Calculated properties

crystal	space group	functional	result
Rb2La2NpS6	C2/m, no. 12	r2SCAN+rVV10	unit cell volume 702.9 Å³; number of formula units Z 2
nickel diselenide	P63mc, no. 186	LDA	unit cell volume 104.0 Å³; number of formula units Z 2
AgCuAl3	P3m1, no. 156	PET-OMat-S (machine-learned potential)	unit cell volume (5 atoms) 82.81 Å³
Ta2W3GeSi9	I4mm	r2SCAN+rVV10	unit cell volume (30 atoms) 417.3 Å³
MgHgZn2O4	P3m1	PBE	unit cell volume 109.0 Å³; number of formula units Z 1
Ba2AuN	R-3m, no. 166	PBEsol	unit cell volume (hexagonal axes) 325.6 Å³; number of formula units Z 3; volume per atom 27.13 Å³
Ba2SiTe4	P21/m, no. 11	HSE06	unit cell volume 532.6 Å³; number of atoms in the cell 14
Ni3ZrO5	P-1, no. 2	r2SCAN+U	unit cell volume (Z = 8) 748.1 Å³
NaGe3P3	Pmc21, no. 26	OFR2	unit cell volume 310.7 Å³; number of atoms in the cell 14; volume per atom 22.19 Å³
fcc iridium	-	BLYP	unit cell volume 60.88 Å³; number of atoms in the cell 4
TiTa2Si6	C222, no. 21	PBEsol	unit cell volume 254.7 Å³; number of atoms in the cell 18
LiSi2	P-3m1, no. 164	PET-OMAD-S (machine-learned potential)	unit cell volume (Z = 1) 52.44 Å³
Pb2CdS2Se	P-3m1	LDA	unit cell volume (Z = 1) 142.0 Å³; volume per atom 23.67 Å³
1T-titanium disulfide	P-3m1, no. 164	r2SCAN+D4	unit cell volume 58.44 Å³; number of formula units Z 1
cubic tin monophosphide	-	r2SCAN	unit cell volume (8 atoms) 171.3 Å³
bcc iron	Im-3m, no. 229	SevenNet-l3i5 (machine-learned potential)	unit cell volume (2 atoms) 22.96 Å³
elpasolite CLYC	Fm-3m, no. 225	r2SCAN	unit cell volume 1155 Å³; number of atoms in the cell 40
Ti2GaN MAX phase	-	r2SCAN, at 300 K with vibrations	unit cell volume (8 atoms) 104.2 Å³; volume per atom 13.03 Å³
Sn5SiGe6	P31m, no. 157	r2SCAN+SOC	unit cell volume (Z = 1) 327.6 Å³
NaLiZnS2	P3m1	PBEsol	unit cell volume 89.62 Å³; number of formula units Z 1
Be5Hf	P6/mmm, no. 191	PET-OMAD-S (machine-learned potential)	unit cell volume 60.33 Å³; number of formula units Z 1; volume per atom 10.05 Å³
Ca2AgZn	P4/mmm, no. 123	PBEsol	unit cell volume 95.41 Å³; number of formula units Z 1; volume per atom 23.85 Å³
Hg2TlI	Cmcm	r2SCAN+rVV10	unit cell volume 526.4 Å³; number of formula units Z 4; volume per atom 32.90 Å³
magnesium sulfide	F-43m, no. 216	vdW-DF2	unit cell volume (8 atoms) 189.0 Å³; volume per atom 23.62 Å³